DFT results

r2SCAN gives hexagonal MoNiP2 (space group P6_3/mmc) a unit-cell volume of 107.0 Å³ and a number of atoms in the cell of 8.
PBEsol gives monoclinic GeSiN2O (space group Cm) a unit-cell volume (Z = 4) of 259.7 Å³.
LDA predicts that tetragonal In2Te5 (space group I4/m) has a unit-cell volume of 459.7 Å³ and a number of formula units Z of 2.
r2SCAN predicts that hexagonal K2CaCu3Sb3 (space group P6_3/mcm) has a unit-cell volume of 485.1 Å³ and a number of formula units Z of 2.
r2SCAN gives triclinic Y2Pt3Si (space group P-1) a unit-cell volume of 231.1 Å³ and a number of atoms in the cell of 12.
r2SCAN gives cubic CrAl12 (space group Im-3) a unit-cell volume (26 atoms) of 414.1 Å³ and a volume per atom of 15.93 Å³.
PET-OMat-S (machine-learned potential) predicts that cubic Fe2GeS4 (space group Fd-3m) has a unit-cell volume (Z = 8) of 927.1 Å³ and a volume per atom of 16.56 Å³.
r2SCAN+rVV10 gives GaAlWO6 (space group P42nm) a unit-cell volume (Z = 2) of 178.4 Å³.
r2SCAN gives PdTl2Cl6 (space group Fm-3m) a unit-cell volume of 939.7 Å³ and a number of formula units Z of 4.
OFR2 predicts that tetragonal TaNbCuNi (space group P4mm) has a unit-cell volume of 57.87 Å³ and a number of formula units Z of 1.
r2SCAN predicts that SnGe3Pb6 (space group I-4m2) has a unit-cell volume of 705.2 Å³ and a number of formula units Z of 2.
r2SCAN predicts that monoclinic Zn2Sn2PAs3 (space group C2) has a unit-cell volume of 393.3 Å³ and a number of formula units Z of 2.
rMS-RPBEl predicts that tetragonal Nb3WMo4 (space group P4/mmm) has a unit-cell volume (Z = 1) of 130.9 Å³.
r2SCAN+rVV10 predicts that orthorhombic K3SbS4 has a unit-cell volume of 908.2 Å³ and a number of atoms in the cell of 32.
r2SCAN+D3 gives hexagonal BaZrSe3 a unit-cell volume of 283.0 Å³, a number of atoms in the cell of 10 and a volume per atom of 28.30 Å³.
HSE06 predicts that orthorhombic Mg6ZnAl (space group Amm2) has a unit-cell volume of 331.7 Å³ and a number of atoms in the cell of 16.